{"compound": "Pd7Fe", "space_group": "Fm-3m", "method": "HSE06", "volume of the unit cell [Å³]": 471.2, "number of atoms in the cell": 32, "volume per atom [Å³]": 14.72}
{"compound": "hexagonal TiB₂", "method": "PBE", "unit-cell volume [Å³]": 25.68, "number of formula units Z": 1}
{"compound": "FeNb₂S₆", "space_group": "C2/m", "method": "rVV10", "volume of the unit cell (18 atoms) [Å³]": 352.2}
{"compound": "15R-ZnS", "method": "r2SCAN", "volume of the unit cell (hexagonal axes) [Å³]": 586.9, "number of formula units Z": 15}
{"compound": "CuBSSe", "space_group": "I2₁2₁2₁", "method": "r2SCAN", "unit-cell volume [Å³]": 246.5, "number of formula units Z": 4}
{"compound": "MgTaVO6", "space_group": "Cm", "method": "PBEsol+U", "unit-cell volume (18 atoms) [Å³]": 210.4}
{"compound": "CaLaY₂In₄", "space_group": "R3̄m", "method": "r2SCAN", "cell volume V (hexagonal axes) [Å³]": 675.1, "number of formula units Z": 3}
{"compound": "h-MgO", "space_group": "P63/mmc", "method": "SevenNet-l3i5 (machine-learned potential)", "unit cell volume [Å³]": 45.51, "number of atoms in the cell": 4}
{"compound": "Cs₂AsF₅", "space_group": "I4mm", "method": "PBE0", "volume of the conventional unit cell [Å³]": 378.9, "number of formula units Z": 2}
{"compound": "Mg₃Cr₂F₁₂", "space_group": "P4̄2₁m", "method": "r2SCAN", "cell volume V [Å³]": 385.6, "number of formula units Z": 2}
{"compound": "Ba₄SbCl₅", "space_group": "Immm", "method": "vdW-DF-C09", "unit cell volume [Å³]": 728.4, "number of atoms in the cell": 20, "volume per atom [Å³]": 36.42}
{"compound": "ZnO2", "space_group": "Pa-3", "method": "r2SCAN", "conventional cell volume (12 atoms) [Å³]": 115.7}
{"compound": "Sr₂LiAuIn₄", "space_group": "Amm2", "method": "HSE06", "cell volume V [Å³]": 419.7, "number of formula units Z": 2}
{"compound": "Ra₃Pt₂", "space_group": "R3̄m", "method": "r2SCAN", "volume of the conventional unit cell (hexagonal axes) [Å³]": 660.5, "number of atoms in the cell": 15, "volume per atom [Å³]": 44.03}
{"compound": "CdZnSn₂O₆", "space_group": "R3", "method": "MACE-MPA-0 (machine-learned potential)", "cell volume (hexagonal axes) [Å³]": 379.7, "number of formula units Z": 3}
{"compound": "Ag3AsS3", "space_group": "R3c", "method": "PBEsol", "conventional cell volume (hexagonal axes) [Å³]": 859.2, "number of atoms in the cell": 42}